At the DFT (PBEsol) level, Cs4ClF3 (Pm-3m) (remark: doubtful: the cell and its end members may not have kept one structure) shows a formation energy referenced to the Fm-3m phases of CsF and CsCl of 86.17 meV atom⁻¹.